When LiNbO3-type FeScO₃ is calculated with r2SCAN+U, with HSE06's ε∞, the largest coupling of a longitudinal thickness vibration is 3.7 %, the largest longitudinal piezoelectric voltage coefficient is 28.1 mV m/N, the largest harvesting figure e31,f²/ε is 0.3 GPa and the largest coupling of a shear thickness vibration is 1.4 %.